Calculated properties

Compound & Space group & Functional & Remark & Result \\
\hline
Sn(100) in contact with Ti-terminated 312 MAX-structured Ti3AlC2(0001) & - & r2SCAN+rVV10 & - & W_sep 3.32 J m-2; work of adhesion (capped at twice the metal surface energy) 1.19 J m-2; contact angle 0 degrees; metal–substrate distance 2.34 Å \\
zirconium digermanide & Cmcm & MACE-MPA-0 (machine-learned potential) & without LO-TO splitting & highest phonon wavenumber at q = 0 (without LO–TO splitting) 246 1/cm \\